Computed values

At the GGA-PBEsol level, CaMgSn2 [P4/mmm] shows a cell volume of 98.60 Å³ and a number of formula units Z of 1.

At the vdW-DF-C09 level, Cu3 Sn1 [I4/mmm] shows a volume of the unit cell of 112.4 Å³, a number of atoms in the cell of 8 and a volume per atom of 14.05 Å³.